Computed values

2H-WSe2, -4.5% [0001] uniaxial strain by GW (G₀W₀@PBE) -> calculated band gap 1.0 eV; vs experiment: unstrained WSe2 (P63/mmc): band gap = 1.2 eV (indirect)